| crystal | symmetry | case | method | Gd isomer shift relative to the SmPd3 source [mm/s] | Gd Mössbauer quadrupole coupling constant e²qQ [mm/s] | Vzz at the Gd nucleus [×10²¹ V/m²] | asymmetry parameter of the electric field gradient at Gd |
|---|---|---|---|---|---|---|---|
| CsGd2Ag3Te5 | Cmcm | 155Gd Mössbauer spectrum | r2SCAN+rVV10 | 0.58 | -2.18 | -4.96 | 0.42 |